DFT results

DFT-PBE run on AlTaO4 in I41md finished: unit cell volume (Z = 4) = 254.5 Å³, volume per atom = 10.60 Å³